According to r²SCAN, Ca3TeO6 [P21/c] (at 600 K) has a median mean free path of heat-carrying phonons of 10 nm, a v$_{median}$ of heat-carrying phonons of 3.5 km/s and a median heat-carrier lifetime of 2.3 ps.
According to r²SCAN, Cs$_{2}$AlP$_{3}$O$_{10}$ [P2$_{1}$/c] (at a temperature of 300 K) has a median mean free path of heat-carrying phonons of 6.2 nm, a v$_{median}$ of heat-carrying phonons of 1.6 km/s and a median heat-carrier lifetime of 4.4 ps.
At the r2SCAN+rVV10 level, CsGdTe$_{4}$ [P4/nbm] (at a temperature of 300 K) shows a median mean free path of heat-carrying phonons of 23 nm, a v$_{median}$ of heat-carrying phonons of 1.7 km/s and a median heat-carrier lifetime of 11 ps.
At the r2SCAN+rVV10 level, HfSeS [P3m1] (at 300 K) shows a median mean free path of heat-carrying phonons of 72 nm, a v$_{median}$ of heat-carrying phonons of 2.8 km/s and a median heat-carrier lifetime of 24 ps.
According to r2SCAN+rVV10, Bi4SnSe7 [P-3m1] (at 300 K) has a median mean free path of heat-carrying phonons of 22 nm, a v$_{median}$ of heat-carrying phonons of 1.4 km/s and a median heat-carrier lifetime of 15 ps.
At the r2SCAN+U level, SrV$_{3}$O$_{7}$ [Pnma] (at a temperature of 300 K) shows a median mean free path of heat-carrying phonons of 9.5 nm, a v$_{median}$ of heat-carrying phonons of 2.5 km/s and a median heat-carrier lifetime of 4.5 ps.
At the r²SCAN level, Gd2OSeF2 [P63/m] (at 600 K) shows a median mean free path of heat-carrying phonons of 13 nm, a v$_{median}$ of heat-carrying phonons of 2.2 km/s and a median heat-carrier lifetime of 5.8 ps.
At the r2SCAN+U level, BaV(PO$_{4}$)$_{2}$ [C2/m] (at a temperature of 300 K) shows a median mean free path of heat-carrying phonons of 3.8 nm, a v$_{median}$ of heat-carrying phonons of 2.7 km/s and a median heat-carrier lifetime of 1.4 ps.
At the r2SCAN+U level, Co$_{10}$Ge$_{3}$O$_{16}$ [R$\bar{3}$m] (at a temperature of 300 K) shows a median mean free path of heat-carrying phonons of 64 nm, a v$_{median}$ of heat-carrying phonons of 3.5 km/s and a median heat-carrier lifetime of 16 ps.
At the r²SCAN level, Sr$_{2}$(CN$_{2}$)F$_{2}$ [P$\bar{3}$m1] (at a temperature of 600 K) shows a median mean free path of heat-carrying phonons of 4.9 nm, a v$_{median}$ of heat-carrying phonons of 2.7 km/s and a median heat-carrier lifetime of 1.8 ps.
According to r2SCAN+rVV10, CaY$_{2}$Te$_{4}$ [P2/m] (at a temperature of 300 K) has a median mean free path of heat-carrying phonons of 26 nm, a v$_{median}$ of heat-carrying phonons of 1.6 km/s and a median heat-carrier lifetime of 18 ps.
At the r²SCAN level, CaNbF7 [P21/m] (at 300 K) shows a median mean free path of heat-carrying phonons of 1.8 nm, a v$_{median}$ of heat-carrying phonons of 2.3 km/s and a median heat-carrier lifetime of 0.89 ps.
According to r²SCAN, SrCaLaSbO$_{6}$ [Pc] (at a temperature of 300 K) has a median mean free path of heat-carrying phonons of 54 nm, a v$_{median}$ of heat-carrying phonons of 3.2 km/s and a median heat-carrier lifetime of 12 ps.
According to r2SCAN+U, SrNi$_{2}$F$_{6}$ [P$\bar{3}$1m] (at a temperature of 300 K) has a median mean free path of heat-carrying phonons of 21 nm, a v$_{median}$ of heat-carrying phonons of 2.5 km/s and a median heat-carrier lifetime of 7.0 ps.
According to r²SCAN, CeVO$_{4}$Cl [C2/m] (at a temperature of 300 K) has a median mean free path of heat-carrying phonons of 17 nm, a v$_{median}$ of heat-carrying phonons of 2.9 km/s and a median heat-carrier lifetime of 5.0 ps.
According to r2SCAN+rVV10, ordered Ba$_{0.5}$Ca$_{0.5}$AgAs [P$\bar{3}$m1] (at a temperature of 300 K) has a median mean free path of heat-carrying phonons of 16 nm, a v$_{median}$ of heat-carrying phonons of 2.0 km/s and a median heat-carrier lifetime of 7.3 ps.
At the r²SCAN level, Ca$_{2}$CuRh$_{3}$O$_{8}$ [Cm] (at a temperature of 300 K) shows a median mean free path of heat-carrying phonons of 68 nm, a v$_{median}$ of heat-carrying phonons of 2.9 km/s and a median heat-carrier lifetime of 18 ps.
According to r2SCAN+rVV10, K$_{3}$AsSe$_{3}$ [P2$_{1}$3] (at a temperature of 300 K) has a median mean free path of heat-carrying phonons of 8.6 nm, a v$_{median}$ of heat-carrying phonons of 1.5 km/s and a median heat-carrier lifetime of 5.1 ps.
According to r2SCAN+rVV10, MgIn$_{2}$Se$_{4}$ [R$\bar{3}$m] (at a temperature of 600 K) has a median mean free path of heat-carrying phonons of 22 nm, a v$_{median}$ of heat-carrying phonons of 1.8 km/s and a median heat-carrier lifetime of 11 ps.
At the r²SCAN level, ordered Sr$_{3.5}$Ca$_{0.5}$PtO$_{6}$ [R32] (at a temperature of 600 K) shows a median mean free path of heat-carrying phonons of 14 nm, a v$_{median}$ of heat-carrying phonons of 2.8 km/s and a median heat-carrier lifetime of 3.9 ps.
At the r²SCAN level, Sr$_{6}$SnO$_{8}$ [Fm$\bar{3}$m] (at a temperature of 300 K) shows a median mean free path of heat-carrying phonons of 56 nm, a v$_{median}$ of heat-carrying phonons of 3.1 km/s and a median heat-carrier lifetime of 15 ps.
At the r²SCAN level, Ca$_{2}$MgMnSe$_{4}$ [P2/m] (at a temperature of 300 K) shows a median mean free path of heat-carrying phonons of 13 nm, a v$_{median}$ of heat-carrying phonons of 2.4 km/s and a median heat-carrier lifetime of 5.2 ps.
At the r²SCAN level, green phase BaHo$_{2}$CuO$_{5}$ (at a temperature of 300 K) shows a median mean free path of heat-carrying phonons of 57 nm, a v$_{median}$ of heat-carrying phonons of 2.6 km/s and a median heat-carrier lifetime of 18 ps.
At the r²SCAN level, L12 TaIr3 [Pm-3m] (at 600 K) shows a median mean free path of heat-carrying phonons of 25 nm, a v$_{median}$ of heat-carrying phonons of 2.0 km/s and a median heat-carrier lifetime of 13 ps.